r2SCAN predicts that GdGaAl22Ge6O48 (space group P1) has an enthalpy of formation of -2.92 eV per atom. LC-ωPBE predicts that AgLu4LaS8 (space group R3m, no. 160) has a theoretical electronic band gap of 7.80 eV. HSE06 gives MgBiF6 (space group R-3, no. 148) a birefringence Δn (λ = 193 nm, HSE06 bands) of 0.038 and an index of refraction at λ = 193 nm (HSE06) of 1.96. r2SCAN+rVV10 predicts that PbErH (space group P4/nmm, no. 129) has a volume per atom of 18.7 Å^3/atom. r2SCAN+U and HSE06 gives MoTaFeO6 (space group P4_2nm, no. 102) (remark: signs depend on the cell's orientation) a piezoelectric constant d15 of 11.9 pC/N, a piezoelectric constant d31 of -2.8 pC/N and a piezoelectric constant d33 of 4.7 pC/N. r2SCAN predicts that Sc6GeTe3Se2 (space group C2/m, no. 12) has an abs. cross section per particle volume (small sphere in water, 400–700 nm) of 15 μm²/μm³ and an abs. cross section per particle volume (small sphere in water, 700–1350 nm) of 13 μm²/μm³. r2SCAN+rVV10 gives C3H2F3N3S (space group P2_1/c, no. 14) an avg. Bader vol. (C) of 5.9 Å³, an avg. Bader vol. (H) of 2.6 Å³, an avg. Bader vol. (N) of 14.8 Å³, an avg. Bader vol. (S) of 25.9 Å³ and an avg. Bader vol. (F) of 15.2 Å³. r2SCAN predicts that Y3TaO7 (space group P-1) has a B/G of 1.89, a longitudinal wave velocity of 6.67 km/s, a shear sound velocity of 3.72 km/s, a mean sound speed of 4.14 km/s, a Debye temperature of 521 K and a theoretical minimum κL of 1.4 W/(m·K). r2SCAN gives CaMoN3 (space group C2/m) a shortest N–N distance of 1.37 Å, a dNN(Mo–N) of 1.76 Å and a dNN(Ca–N) of 2.42 Å. r2SCAN+rVV10 gives BaAs2 (space group P21/c) an electron effective mass me* at 9° from c of 0.26 m₀, an effective electron mass in the b direction of 0.53 m₀ and an electron eff. mass (9° off the (100) normal) of 0.95 m₀. Experimentally, SiO2 (phase not stated) has a formation enthalpy of -910.9 kJ/mol (298 K). r2SCAN gives SiO2 (space group P2/c) an enthalpy of formation of -2.99 eV per atom. PBEsol gives Pb_In (site 2 of 6) in ordered In0.75Ga0.25P (space group R3m, no. 160) (substituted fraction x = 1/18) (remark: doubtful) a M_tot per cell of 0.462 Bohr magnetons and a maximum site-projected spin moment of 0.054 Bohr magnetons. r2SCAN+rVV10 shifted to the HSE06 gap gives C12H12N2S2 (space group P2_1, no. 4) an energy at which direct absorption first reaches 1 per micrometre of 3.80 eV, a theoretical E_onset − Eg of 0.08 eV, an energy at which direct absorption first reaches 10 per micrometre of 3.95 eV, an α_direct at λ = 589 nm of 0.00 per μm and a maximum theoretical PV efficiency for a 0.5-micrometer-thick absorber (direct absorption only) of 0.3 %. HSE06 gives NiCa2P2 (space group C2/m, no. 12) a theoretical electronic band gap of 0.00 eV. r2SCAN+U gives TaCrMn2O6 (space group R3, no. 146) (600 K) an upper cut-off frequency enclosing 50% of the integrated spectral thermal conductivity κ(ω) of 51 1/cm and an upper cut-off frequency enclosing 90% of the integrated spectral thermal conductivity κ(ω) of 186 1/cm. r2SCAN gives Ni3Nb3C (space group Fd-3m, no. 227) a DOS at EF of 0.90 per eV per atom. HSE06 predicts that V_Bi in ScBiO3 (space group Pnma, no. 62) (on the 4c site with fractional coordinates (0.11, 0.25, 0.19)) (remark: The perfect crystal gains by a distortion that a defect or a carrier set off in another calculation, so it is probably unstable at 0 K, and these numbers are for the undistorted form) has a (0/1+) level relative to the valence band maximum of 0.61 eV, a (0/1+) level's depth below the conduction band minimum of 3.28 eV, a (3-/2-) level relative to the valence band maximum of 0.93 eV and a (3-/2-) level's depth below the conduction band minimum of 2.97 eV. r2SCAN+U gives Fe2SrSiO5 (space group P4/nmm, no. 129) a volume per atom of 15.8 Å^3/atom. r2SCAN gives Ti5Ga3 (space group I4/mcm) a Ti 3d PDOS per atom integrated over occupied states of 2.9, a centroid of the occupied Ti 3d PDOS (EF = 0) of -1.40 eV, a Ga 4s PDOS per atom integrated over occupied states of 1.2, a centroid of the occupied Ga 4s PDOS (EF = 0) of -6.79 eV, a Ga 4p PDOS per atom integrated over occupied states of 2.7 and a centroid of the occupied Ga 4p PDOS (EF = 0) of -2.42 eV. r2SCAN predicts that Al3Pd2Sm (space group P6/mmm, no. 191) has an ωp of 5.5 eV, an rms Fermi velocity of 0.72 ×10⁶ m/s, a sum of the spin-up and spin-down DOS at the Fermi energy of 0.39 per eV per atom, an electron-phonon coupling strength of 0.42, a transport e-ph coupling strength (λtr) of 0.42 and a phonon energy at which the cumulative transport electron-phonon coupling reaches half its total of 14 meV. r2SCAN gives Na3NO4 (space group Pbca, no. 61) an average electron effective mass of 0.54 m₀. phonons alone in PBEsol, at 300 K predicts that BeTi3B5 (space group R32, no. 155) has an electron mean free path λ (300 K) of 19.3 nm. r2SCAN+rVV10 predicts that LiVCl4 (space group C2/m) has a phonon MFP at 50% of cumulative κL at 300 K from the Boltzmann transport equation with r2SCAN of 11.3 nm and a proportion of heat-carrying phonon scattering due to four-phonon interactions in an r2SCAN BTE calculation at 300 K of 8.5 %. r2SCAN predicts that CsGaCr2O8 (space group C2/m) has a Cr 3d PDOS per atom integrated over occupied states of 3.9, a DOS-weighted average of E − E_VBM over occupied Cr 3d states of -3.61 eV, an O 2p PDOS per atom integrated over occupied states of 4.7 and a DOS-weighted average of E − E_VBM over occupied O 2p states of -2.13 eV. r2SCAN predicts that CuCoCr3Te6 (space group P312) has a mass density of 6.88 g/cm³, an E_compound − E_competing phases of 106 meV/atom, an E_coh per atom of 3.24 eV per atom and a DOS at the Fermi level of 0.38 per eV per atom. r2SCAN gives Zn2PtIr (space group P4/mmm, no. 123) an electric field gradient Vzz at Zn of 0.52 ×10²¹ V/m², a (Vxx − Vyy)/Vzz at the Zn site of 0.00, a size of the Zn NMR quadrupolar coupling CQ of 1.53 MHz and a maximum zinc nuclear quadrupole resonance (NQR) frequency of 0.458 MHz. MACE-MPA-0 (machine-learned potential) predicts that Ni4CaSi2 (space group P4_2/mnm, no. 136) has a K0 of 127 GPa. r2SCAN gives AuPd4Te (space group Cmmm, no. 65) an imaginary part of the dielectric constant due to interband transitions at 3 eV of 8.7 and an imaginary part of the dielectric constant due to interband transitions at 5 eV of 6.7. LDA gives PbSnRh10 (space group C2/m, no. 12) a volume per atom of 14.3 Å^3/atom. r2SCAN predicts that Sr3SbBr3 (space group P2_1/m, no. 11) has a magnetic moment of 0.00 μB per atom. r2SCAN with HSE06 band edges predicts that Zr on Sc's site in Sc2O2S (space group P63/mmc) (in the growth that favours it most) (remark: further charges may be stable) has a formation energy at the VBM for charge state +1 of -2.18 eV. r2SCAN+rVV10 predicts that amorphous Ge36As16Te31Se17 (remark: a learned potential made the glass; this method failed its lab check; its conductivities tend to be low) has a vibrational thermal conductivity at 100 K in the Allen–Feldman model of 0.142 W/(m·K), a vibrational thermal conductivity at 150 K in the Allen–Feldman model of 0.149 W/(m·K), a vibrational thermal conductivity at 200 K in the Allen–Feldman model of 0.152 W/(m·K), a vibrational thermal conductivity at 250 K in the Allen–Feldman model of 0.153 W/(m·K), a vibrational thermal conductivity at 400 K in the Allen–Feldman model of 0.155 W/(m·K) and a vibrational thermal conductivity at 500 K in the Allen–Feldman model of 0.155 W/(m·K).